Simulation summary

V2HfCN2 (P3m1) / PET-OMAD-S (machine-learned potential) / unit-cell volume: 57.65 Å³ / number of formula units Z: 1
Al4Ni15Sb (#123) / r²SCAN / cell volume V: 225.6 Å³ / number of formula units Z: 1
IrScSb (#216) / r²SCAN / cell volume V (Z = 4): 251.2 Å³
fluorite CdF2 (#225) / LDA / conventional cell volume (Z = 4): 150.1 Å³
Cu2InSb (#166) / r2SCAN+rVV10 / unit-cell volume (hexagonal axes): 228.4 Å³ / number of formula units Z: 3
Sn3MnO8 (#166) / rev-vdW-DF2 / cell volume (hexagonal axes): 447.2 Å³ / number of formula units Z: 3
Th6HgTe5 (#123) / r2SCAN+rVV10 / cell volume: 339.6 Å³ / number of atoms in the cell: 12
Pb2SrBa3O8 (#38) / HSE06 / conventional cell volume (28 atoms): 482.2 Å³